AgScC2O6 (space group C2/c) by r²SCAN -> V/N 11.0 Å³/atom
GaBa2Te (space group Cmcm) by r²SCAN+rVV10 -> V/N 40.3 Å³/atom
B2 IrAl (space group Pm-3m) by r²SCAN -> V/N 13.4 Å³/atom
HfW4Se10 (space group P-3m1) by r²SCAN+rVV10 -> V/N 21.4 Å³/atom
Ti2Ge (space group I4/mcm) by rev-vdW-DF2 -> V/N 16.2 Å³/atom
Ir4Si3 (space group P-3m1) by r²SCAN -> V/N 14.2 Å³/atom
Hf2SiSe (space group P6_3/mmc) by PBEsol -> V/N 19.2 Å³/atom
ordered Na0.5Li0.5ZnH3 (space group C2/c) by r²SCAN -> V/N 11.7 Å³/atom
Ta2GaScO8 (space group Cm) by MACE-MPA-0 (machine-learned potential) -> V/N 13.5 Å³/atom
TiRbCs2Cl6 (space group C2/m) by r²SCAN+U+rVV10 -> V/N 32.4 Å³/atom
SnNiCoMg (space group F-43m) by r²SCAN -> V/N 14.4 Å³/atom
PtPdSc2 (space group Fm-3m) by r²SCAN -> V/N 17.7 Å³/atom
Mn3VP4 (space group Pm) by r²SCAN -> V/N 13.3 Å³/atom
Bi3In4Se (space group I-42m) by PBEsol -> V/N 36.8 Å³/atom
C20H26N4O6 (space group P-1) by r²SCAN+rVV10 -> V/N 8.7 Å³/atom
CuW2Ta2 (space group I4/mmm) by PET-OMat-S (machine-learned potential) -> V/N 16.2 Å³/atom